| Compound | Symmetry | Method | Result |
|---|---|---|---|
| SrCaTa2O6 | I-42m | GGA-PBE | volume of the conventional unit cell 261.1 Å³; number of formula units Z 2 |
| Zn2InP2 | I4/mmm | r2SCAN meta-GGA | volume of the conventional unit cell 197.2 Å³; number of atoms in the cell 10 |
| CdMgZnSSe2 | Cc | PET-MAD-S 1.6+D3(BJ) (machine-learned potential) | volume of the conventional unit cell 581.2 Å³; number of atoms in the cell 24 |
| PtHg2 | P4/mmm | r2SCAN meta-GGA | volume of the conventional unit cell (Z = 1) 67.02 Å³ |
| PdAu2 | I4/mmm | SevenNet-0 (machine-learned potential) | volume of the conventional unit cell (6 atoms) 103.4 Å³; volume per atom 17.24 Å³ |
| lithium metasilicate | Cmc2_1 | r2SCAN0 | volume of the conventional unit cell (Z = 4) 229.9 Å³; volume per atom 9.580 Å³ |
| Zr2CN | C2/m | SevenNet-0 (machine-learned potential) | volume of the conventional unit cell 101.9 Å³; number of atoms in the cell 8 |
| CdSnBeSe3 | P21/m | GGA-PBEsol | volume of the conventional unit cell 294.1 Å³; number of formula units Z 2; volume per atom 24.51 Å³ |
| TiMo2Sn | P4/nmm | r2SCAN meta-GGA | volume of the conventional unit cell 148.8 Å³; number of atoms in the cell 8 |
| SnGe | C2/m | GGA-PBEsol | volume of the conventional unit cell (8 atoms) 180.8 Å³; volume per atom 22.60 Å³ |
| AgInOSe | I2_12_12_1 | GGA-PBE | volume of the conventional unit cell 347.6 Å³; number of formula units Z 4 |
| Y2WRu5B2 | P4/mbm | r2SCAN meta-GGA | volume of the conventional unit cell 284.0 Å³; number of atoms in the cell 20 |
| Ca2MgCd2 | I4/mmm | r2SCAN meta-GGA | volume of the conventional unit cell 274.7 Å³; number of atoms in the cell 10; volume per atom 27.47 Å³ |
| Nb4WSe10 | R3m | rVV10 | volume of the conventional unit cell (hexagonal axes) 1010 Å³; number of formula units Z 3 |
| RbBeNbO4 | I-4 | HSE06 hybrid DFT | volume of the conventional unit cell (Z = 2) 247.8 Å³; volume per atom 17.70 Å³ |
| Ti2Co3Sn2 | R3m | r2SCAN meta-GGA | volume of the conventional unit cell (hexagonal axes) 318.2 Å³; number of atoms in the cell 21 |
| Y2MnTe7 | Cmmm | r2SCAN+rVV10 | volume of the conventional unit cell (Z = 2) 584.8 Å³ |
| AuTlO2 | P4mm | rev-vdW-DF2 | volume of the conventional unit cell 61.85 Å³; number of formula units Z 1 |
| TiIrAs | P-62m | GGA-PBEsol | volume of the conventional unit cell 134.9 Å³; number of atoms in the cell 9 |
| Be2SnF6 | Cmmm | r2SCAN+rVV10 | volume of the conventional unit cell (Z = 2) 211.1 Å³ |
| Cu2ScTe3 | C2/m | r2SCAN+rVV10 | volume of the conventional unit cell (Z = 4) 590.6 Å³ |
| LaRhSbO6 | P312 | r2SCAN meta-GGA | volume of the conventional unit cell 124.4 Å³; number of formula units Z 1 |
| thorium monosilicide | Cmcm | r2SCAN meta-GGA | volume of the conventional unit cell (8 atoms) 195.5 Å³ |
| SrMg2InSn | I4mm | DFT-LDA | volume of the conventional unit cell 263.5 Å³; number of atoms in the cell 10 |
| A15 Zr3Sn | - | GGA-PBEsol | volume of the conventional unit cell 172.8 Å³; number of formula units Z 2 |
| cobalt carbodiimide | P6_3/mmc | PET-MAD-S 1.6 (machine-learned potential) | volume of the conventional unit cell (Z = 2) 70.29 Å³ |
| NiPtAg4Cu10 | Pm | EAM (force field) | volume of the conventional unit cell (Z = 1) 216.1 Å³ |
| Mg2NiAl3 | P63/mmc | r2SCAN meta-GGA | volume of the conventional unit cell 193.7 Å³; number of formula units Z 2 |
| BaCaPBr | R-3m | GGA-PBEsol | volume of the conventional unit cell (hexagonal axes) 779.6 Å³; number of atoms in the cell 24 |
| Si3Ge2Sn | I-4m2 | PET-MAD-S 1.6 (machine-learned potential) | volume of the conventional unit cell 278.2 Å³; number of formula units Z 2 |
| LuTiSi | P4/nmm | MACE-MPA-0 (machine-learned potential) | volume of the conventional unit cell (Z = 2) 116.0 Å³; volume per atom 19.33 Å³ |
| phenakite-type lithium tetrafluoroberyllate | - | r2SCAN meta-GGA | volume of the conventional unit cell (hexagonal axes, 126 atoms) 1348 Å³ |